Computed values

VMoN2 [Pmm2]
functional: PBE
unit cell volume (Z = 1): 37.70 Å³
volume per atom: 9.425 Å³

RbAlO2 [I-42d, tetragonal]
functional: MS1
unit cell volume: 252.3 Å³
number of atoms in the cell: 16

RbSnSb [R3m, rhombohedral]
functional: LDA
unit cell volume (hexagonal axes): 326.3 Å³
number of atoms in the cell: 9
volume per atom: 36.25 Å³

NbAu [P4/mmm, tetragonal]
functional: r2SCAN+rVV10
unit cell volume (Z = 1): 34.39 Å³

NdVGe3 [P63/mmc, hexagonal]
functional: PBEsol
unit cell volume (10 atoms): 183.6 Å³
volume per atom: 18.36 Å³

B2 TiPd
functional: PBE
unit cell volume: 31.98 Å³
number of atoms in the cell: 2

HfNb3N4 [P-6m2]
functional: PET-OMAD-S (machine-learned potential)
unit cell volume: 85.31 Å³
number of formula units Z: 1

TlAg7Cr8Zr8S32 [Fmm2, orthorhombic]
functional: r2SCAN
unit cell volume: 4682 Å³
number of formula units Z: 4

Sn3SiC2 [P3m1, trigonal]
functional: rVV10
unit cell volume: 118.5 Å³
number of formula units Z: 1

tetragonal MgF2
functional: PBE
unit cell volume (Z = 2): 68.40 Å³

HfIrAl5 [P4/mmm, tetragonal]
functional: r2SCAN
unit cell volume (Z = 1): 117.7 Å³

La4PS3 [I4/mmm, tetragonal]
functional: r2SCAN
unit cell volume: 417.9 Å³
number of atoms in the cell: 16
volume per atom: 26.12 Å³